First-principles data

Compound  Space group  Theory  Result
Ca2MoN3 (calcium molybdenum nitride)  P-1  DFT (r2SCAN)  shear modulus 42.4 GPa; Young's modulus 111 GPa; Poisson ratio 0.31; density 4.01 g/cm³; hydrostatic bulk modulus 96.1 GPa; universal anisotropy index 0.91
MgAl2Te2S2  R-3m  r2SCAN+rVV10  shear modulus 19 GPa; Young's modulus 48 GPa
Sr2LaAl2O7 (strontium lanthanum aluminum oxide)  I4/mmm  DFT (r2SCAN)  shear modulus 75.5 GPa; Young's modulus 195 GPa; Poisson ratio 0.29; density 5.53 g/cm³; hydrostatic bulk modulus 155 GPa; universal anisotropy index 0.10
Mo2Se3S  P-6m2  r2SCAN+rVV10  shear modulus 36.0 GPa; Young's modulus 87.8 GPa; Poisson ratio 0.22; density 6.39 g/cm³; hydrostatic bulk modulus 39.0 GPa; universal anisotropy index 4.3
Mn-Co compound MnCo7  Fm-3m  DFT (r2SCAN)  shear modulus 68 GPa
Ca2Rh3Ge  R-3m  DFT (r2SCAN)  shear modulus 52.2 GPa; Young's modulus 137 GPa; Poisson ratio 0.32; density 7.27 g/cm³; hydrostatic bulk modulus 124 GPa; universal anisotropy index 0.47
LiSc3Ga2H4 (lithium scandium gallium hydride)  P4/mmm  DFT (r2SCAN)  shear modulus 59 GPa; Young's modulus 143 GPa
C3H2AgN3O2  P21/c  r2SCAN+rVV10  shear modulus 10.4 GPa; Young's modulus 28.3 GPa; Poisson ratio 0.36; density 3.02 g/cm³; hydrostatic bulk modulus 27.6 GPa; universal anisotropy index 8.8
langasite-type Ga3NbO14Si2Sr3  -  DFT (r2SCAN)  shear modulus 50 GPa; Young's modulus 129 GPa
CEuO3  Pnma  DFT (r2SCAN)  shear modulus 31.9 GPa; Young's modulus 82.6 GPa; Poisson ratio 0.29; density 5.49 g/cm³; hydrostatic bulk modulus 63.0 GPa; universal anisotropy index 0.47
Heusler Ni2TiGa  Fm-3m  DFT (r2SCAN)  shear modulus 56.2 GPa; Young's modulus 153 GPa; Poisson ratio 0.36; density 7.87 g/cm³; hydrostatic bulk modulus 185 GPa; universal anisotropy index 2.8
Y4AuPSe2  P2/m  DFT (r2SCAN)  shear modulus 38.1 GPa; Young's modulus 98.3 GPa; Poisson ratio 0.29; density 6.34 g/cm³; hydrostatic bulk modulus 78.0 GPa; universal anisotropy index 1.1
Hf-Ir-Cu compound HfIr2Cu  P4/mmm  DFT (r2SCAN)  shear modulus 107 GPa; Young's modulus 281 GPa; Poisson ratio 0.31; density 17.5 g/cm³; hydrostatic bulk modulus 245 GPa; universal anisotropy index 0.31
Li2Ca3N6 (lithium calcium nitride)  P63/mcm  DFT (r2SCAN)  shear modulus 43 GPa; Young's modulus 108 GPa
CaTiS3  P1  DFT (r2SCAN)  shear modulus 18.2 GPa; Young's modulus 46.8 GPa; Poisson ratio 0.28; density 2.60 g/cm³; hydrostatic bulk modulus 33.3 GPa; universal anisotropy index 1.9
B6Bi2O9  P321  r2SCAN+rVV10  shear modulus 27 GPa; Young's modulus 66 GPa